Simulation summary

In experiments on Hf3N4 (cubic Th3P4 type, I-43d), the band gap is 1.8 eV (nearly direct; spectroscopy combined with theory, soft X-ray spectroscopy). When spinel hafnium(IV) nitride is calculated with GW (G₀W₀@r²SCAN), the calculated band gap is 1.71 eV.
We ran DFT-HSE06 on Hg2RhF8 (space group P-1) and found that its calculated band gap is 2.32 eV.
When rutile osmium dioxide is calculated with HISS, the calculated band gap is 0.00 eV.
When Cu9DyMg2 (space group P63/mmc, no. 194) is calculated with DFT-r2SCAN (remark: 4f levels left out), the calculated band gap is 0.00 eV.
We ran DFT-HSE06 on AsBaRhSr (space group Amm2, no. 38) and found that its calculated band gap is 0.13 eV.
When Br2PdS6 (space group P-1, no. 2) (uniaxially strained by +0.5% along [001]) is calculated with DFT-HSE06, the calculated band gap is 1.96 eV.
When Ti3GeO8 (space group P-4m2) is calculated with DFT-HSE06, the calculated band gap is 3.59 eV.
We ran PBE0 on K2SO4 (space group Pnma) and found that its calculated band gap is 7.92 eV.
When Ag4Br5Na (space group I4/mmm, no. 139) (+1.6% (001) biaxial strain) is calculated with DD-RSH-CAM, the calculated band gap is 3.40 eV.
We ran DFT-r2SCAN on B2S4Sr (space group R-3, no. 148) and found that its calculated band gap is 3.32 eV.
When CaGe2Zn3 (space group C2/m, no. 12) is calculated with DFT-r2SCAN, the calculated band gap is 0.00 eV.
We ran DFT-r2SCAN on Al4GeSe2 (space group R-3m, no. 166) and found that its calculated band gap is 0.46 eV.
We ran DFT-r2SCAN on TaV14W (space group Cmmm, no. 65) and found that its calculated band gap is 0.00 eV.
We ran DFT-HSE06 on Na2CeCrF8 (space group P-1) and found that its calculated band gap is 3.53 eV.
When InSiPS (space group R3m) is calculated with r²SCAN+rVV10, the calculated band gap is 0.92 eV.
We ran DFT-PBEsol on Cd2SeSn2Te3 (space group R3m, no. 160) and found that its calculated band gap is 0.00 eV.
When Sb2Se2Te (space group C2/m, no. 12) is calculated with BEEF-vdW, the calculated band gap is 0.67 eV.
When Ba2Cu2Mg3 (space group C2/m, no. 12) is calculated with DFT-r2SCAN, the calculated band gap is 0.00 eV.
We ran DFT-r2SCAN on Al2HfNi2Pd2Ti (space group Pmn21, no. 31) (-1% (001) biaxial strain) and found that its calculated band gap is 0.00 eV.
When C5H9N2O8Yb (space group C2221, no. 20) is calculated with r²SCAN+rVV10, the calculated band gap is 1.06 eV.
When O5OsRb2 (space group Pnma, no. 62) is calculated with DFT-HSE06, the calculated band gap is 3.13 eV.
When SrO (Fm-3m) is measured, the band gap is 6.0 eV. We ran DFT-HSE06 on SrO (space group P63/mmc) and found that its calculated band gap is 4.70 eV.
We ran DFT-HSE06 on AgBi2Rb5 (space group R-3m, no. 166) and found that its calculated band gap is 0.76 eV.
We ran evGW0@PBEsol on gamma-lead tetragermanate (uniaxially strained by +2.4% along [100]) and found that its calculated band gap is 5.39 eV.
When C12H12Br2Cl2AuN2 (space group P-1) (+2.4% uniaxial strain along [100], other dimensions held) is calculated with HSE06+D3(BJ), the calculated band gap is 0.00 eV.
In the lab, unstrained InSe (phase not stated) shows a band gap of 1.25 eV. When indium monoselenide (InSe) (space group C2/m, no. 12) (uniaxially strained by -1% along [100]) is calculated with HISS, the calculated band gap is 2.10 eV.
We ran DFT-HSE06 on AlGa6In5Zn4 (space group C2/m, no. 12) and found that its calculated band gap is 0.00 eV.
We ran DFT-HSE06 on I2SiTm2 (space group R-3m, no. 166) (remark: 4f levels left out) and found that its calculated band gap is 0.40 eV.
When C2H5F6N2Bi (space group P21/c, no. 14) is calculated with HSE06+D3, the calculated band gap is 4.67 eV.
When Ge2Nb2TaV (space group Immm, no. 71) is calculated with r²SCAN+SOC, the calculated band gap is 0.00 eV.
When FInO4Se (space group C2/m, no. 12) is calculated with DFT-r2SCAN, the calculated band gap is 3.35 eV.
We ran DFT-HSE06 on HfMgN2 (space group I41/amd, no. 141) and found that its calculated band gap is 1.79 eV.